DFT results

Cu4Mg (I4/m) / r²SCAN / volume of the unit cell (10 atoms) 126.2 Å³ / volume per atom 12.62 Å³
Ti4GeSi3 (P21/m) / r²SCAN / volume of the unit cell 240.5 Å³ / number of formula units Z 2